First-principles data

ordered Ge0.75Si0.25S2 (space group P-4m2)
functional: ensemble Monte Carlo (on r2SCAN's valleys corrected by HSE06)
electron vd (100 kV/cm): 1.25 10⁷ cm/s